compound	space group	theory	result
tetragonal Na₂CaH₂Cl₂	No. 123	DFT-LDA	unit-cell volume (7 atoms) 151.3 Å³; volume per atom 21.62 Å³
tetragonal Hg₂ZnTe₃	No. 119	Stillinger-Weber (force field)	unit-cell volume 381.7 Å³; number of atoms in the cell 12; volume per atom 31.81 Å³
monoclinic Li₂Al₂TiSi₃O₁₂	No. 4	r²SCAN	unit-cell volume (Z = 2) 429.6 Å³
trigonal Ba₂PdBi₆	No. 164	r2SCAN+rVV10	unit-cell volume 286.4 Å³; number of formula units Z 1